Calculated properties

compound & symmetry & functional & result \\
\hline
Sr$_3$Ni$_3$Si$_7$ & Amm2, orthorhombic & DFT-r2SCAN & ρλ product along the least favorable axis 64.9 ×10⁻¹⁶ Ω m² \\
YCrOTe$_2$ & C2/m, monoclinic & DFT-r2SCAN & ρλ product along the least favorable axis 90.0 ×10⁻¹⁶ Ω m²; spin polarization of the current 60 % \\
ZrNb$_2$Co$_9$ & R$\bar{3}$m, rhombohedral & DFT-r2SCAN & ρλ product along the least favorable axis 16.8 ×10⁻¹⁶ Ω m²; spin polarization of the current 19 % \\
AuZnBi & R-3m & r2SCAN+rVV10 & ρλ product along the least favorable axis 13.9 ×10⁻¹⁶ Ω m² \\
AgSe$_4$ & P2$_1$/c, monoclinic & r2SCAN+rVV10 & ρλ product along the least favorable axis 74.9 ×10⁻¹⁶ Ω m² \\
Sc$_5$ZrIr$_4$ & P4/mmm, tetragonal & DFT-r2SCAN & ρλ product along the least favorable axis 36.3 ×10⁻¹⁶ Ω m² \\
Sc$_9$In$_3$O$_2$ & P$\bar{3}$m1, trigonal & DFT-r2SCAN & ρλ product along the least favorable axis 44.2 ×10⁻¹⁶ Ω m²; spin polarization of the current 16 % \\
Pt$_5$As$_2$ & C2/c, monoclinic & DFT-r2SCAN & ρλ product along the least favorable axis 23.7 ×10⁻¹⁶ Ω m² \\
Sc$_6$ZnIn & P4/mmm, tetragonal & DFT-r2SCAN & ρλ product along the least favorable axis 27.2 ×10⁻¹⁶ Ω m²; spin polarization of the current 21 % \\
TiPdCu & I4mm, tetragonal & DFT-r2SCAN & ρλ product along the least favorable axis 19.5 ×10⁻¹⁶ Ω m² \\
HfTa$_2$Mo & P4/mmm, tetragonal & DFT-r2SCAN & ρλ product along the least favorable axis 10.9 ×10⁻¹⁶ Ω m² \\
La$_4$ScS$_7$ & Cm, monoclinic & r2SCAN+rVV10 & ρλ product along the least favorable axis 361 ×10⁻¹⁶ Ω m² \\
Ti7NiC5 & Cmcm & DFT-r2SCAN & ρλ product along the least favorable axis 87.8 ×10⁻¹⁶ Ω m² \\
La6FeNiIn2 & I4mm & DFT-r2SCAN & ρλ product along the least favorable axis 16.1 ×10⁻¹⁶ Ω m² \\
Sc$_5$ZrZn$_4$ & P4/mmm, tetragonal & DFT-r2SCAN & ρλ product along the least favorable axis 33.6 ×10⁻¹⁶ Ω m² \\
Hf$_2$PdH$_2$ & I4/mmm, tetragonal & DFT-r2SCAN & ρλ product along the least favorable axis 9.01 ×10⁻¹⁶ Ω m² \\
Y$_7$AuSe$_5$ & Cmcm, orthorhombic & r2SCAN+rVV10 & ρλ product along the least favorable axis 38.4 ×10⁻¹⁶ Ω m² \\
BaIr$_2$Sn$_2$ & P4/nmm, tetragonal & DFT-r2SCAN & ρλ product along the least favorable axis 71.5 ×10⁻¹⁶ Ω m² \\
MoPdPt$_6$ & P4/mmm, tetragonal & DFT-r2SCAN & ρλ product along the least favorable axis 25.5 ×10⁻¹⁶ Ω m² \\
Ca$_3$Mg$_3$InGa$_2$ & P$\bar{6}$2m, hexagonal & DFT-r2SCAN & ρλ product along the least favorable axis 31.3 ×10⁻¹⁶ Ω m² \\
Ni19Si12 & C2 & DFT-r2SCAN & ρλ product along the least favorable axis 20.9 ×10⁻¹⁶ Ω m² \\
Ti$_4$CrCo$_{10}$Ge$_5$ & R$\bar{3}$m, rhombohedral & DFT-r2SCAN & ρλ product along the least favorable axis 66.9 ×10⁻¹⁶ Ω m²; spin polarization of the current 100 % \\
Y$_3$Pt$_4$In$_2$ & C2/m, monoclinic & DFT-r2SCAN & ρλ product along the least favorable axis 28.9 ×10⁻¹⁶ Ω m² \\
La$_2$MgAg & P4/mmm, tetragonal & DFT-r2SCAN & ρλ product along the least favorable axis 20.6 ×10⁻¹⁶ Ω m² \\
Ca$_2$PtAu$_2$ & C2/m, monoclinic & DFT-r2SCAN & ρλ product along the least favorable axis 36.1 ×10⁻¹⁶ Ω m² \\
Sr$_6$IrAu & C2/m, monoclinic & r2SCAN+rVV10 & ρλ product along the least favorable axis 37.6 ×10⁻¹⁶ Ω m² \\
Y$_3$Ni$_2$Ge$_4$ & C2/m, monoclinic & DFT-r2SCAN & ρλ product along the least favorable axis 40.9 ×10⁻¹⁶ Ω m² \\
MgTa$_5$C$_6$ & C2/m, monoclinic & DFT-r2SCAN & ρλ product along the least favorable axis 15.4 ×10⁻¹⁶ Ω m² \\
Y3Mg2Ir2PdZn & Amm2 & DFT-r2SCAN & ρλ product along the least favorable axis 21.8 ×10⁻¹⁶ Ω m² \\
La2RhAgAu & P21/m & DFT-r2SCAN & ρλ product along the least favorable axis 24.7 ×10⁻¹⁶ Ω m² \\
NdZn$_5$ & P6/mmm, hexagonal & DFT-r2SCAN & ρλ product along the least favorable axis 17.9 ×10⁻¹⁶ Ω m² \\
NbCoGa & P6$_3$/mmc, hexagonal & DFT-r2SCAN & ρλ product along the least favorable axis 18.3 ×10⁻¹⁶ Ω m² \\